Mn₁₀Ge₃Si₃ [P6̄2m, no. 189] by r2SCAN → magnetic moment 1.8 μB per atom
Y-Ni-In compound Y₆Ni₂In [Immm, no. 71] by r2SCAN → L* 78, CIE 1976 a* coordinate 2, b* 5, chroma (C*ab) 5
C₁₁H₁₁N₉O₃ [P1̄, no. 2] by r2SCAN+rVV10 shifted to the HSE06 gap → refractive index at 589 nm for light polarized at 40° to a 1.51, RI at 589 nm (vibration direction 50° from b) 2.00, n (λ = 589 nm, E at 45° to c) 2.14
Nb3Fe8Pt [P3m1] by r2SCAN+SOC → spin part of the magnetisation 1.27 T
NiSbTe3 [C2/m] by r2SCAN+rVV10 → number of 3d electrons per nickel atom in filled states 8.8, centroid of the occupied Ni 3d PDOS (EF = 0) -2.57 eV, number of 5s electrons per antimony atom in filled states 1.9, centroid of the occupied Sb 5s PDOS (EF = 0) -9.31 eV, number of 5p electrons per antimony atom in filled states 3.0, centroid of the occupied Sb 5p PDOS (EF = 0) -3.72 eV
hexagonal hafnium(0001)/skutterudite iridium triantimonide (110) by r2SCAN+rVV10 → shortest film–substrate distance 2.50 angstrom
barium strontium technetium nitride (Ba₃SrTc₂N₆) [P3̄m1, no. 164] by r2SCAN → ΔHf -0.8 eV/atom
gadolinium molybdenum oxide (Gd₄Mo₄O₁₁) [Pbam, no. 55] by r2SCAN+U → magnetic moment 0.0 μB per atom
Rh-Bi compound Rh₇Bi [Fm3̄m, no. 225] by r2SCAN → number of 4d electrons per rhodium atom in filled states 8.2, centroid of the occupied Rh 4d PDOS (EF = 0) -2.72 eV, number of 6s electrons per bismuth atom in filled states 1.6, centroid of the occupied Bi 6s PDOS (EF = 0) -11.95 eV, number of 6p electrons per bismuth atom in filled states 2.9, centroid of the occupied Bi 6p PDOS (EF = 0) -5.22 eV
I4/mmm In(110) on P63/mmc YSF(0001) by r2SCAN+rVV10 with HSE06 band edges (remark: this method failed a lab check: a barrier's change between two metals on one substrate) → n-type SBH 0.622 eV, p-type SBH 2.91 eV
NaBaAuSnS4 [I-4] by r2SCAN+rVV10 → ⟨V_Bader⟩(Na) 10.0 Å^3, ⟨V_Bader⟩(Ba) 27.0 Å^3, ⟨V_Bader⟩(Au) 26.7 Å^3, ⟨V_Bader⟩(Sn) 17.6 Å^3, ⟨V_Bader⟩(S) 29.9 Å^3
FeCm₃O₆ [Cmc2₁, no. 36] by r2SCAN+U → maximum sphere-projected spin moment 6.38 μ_B, energy of the lowest competing magnetic order relative to the lowest altermagnetic order -8.9 meV per magnetic atom
Ca3O2 [P63/mcm] by r2SCAN → magnetic moment 0.0 μB per atom
Zn3Al2Se6 [R3] by r2SCAN (remark: signs depend on the cell's orientation) → ionic contribution to the electro-optic coefficient r33 -0.21 pm/V, ionic contribution to the electro-optic coefficient r51 0.29 pm/V, ionic contribution to the electro-optic coefficient r13 0.12 pm/V, ionic contribution to the electro-optic coefficient r11 0.28 pm/V, ionic contribution to the electro-optic coefficient r41 0.14 pm/V, ionic contribution to the electro-optic coefficient r22 -0.07 pm/V
BeZnGeSiAs₄ [I4̄, no. 82] by HSE06 → lowest ω_opt(Γ) (< 0 if imaginary) 98.70 cm^-1
V-Ga compound VGa₃ [I4/mmm, no. 139] by r2SCAN → average volume per atom 14 Å³ per atom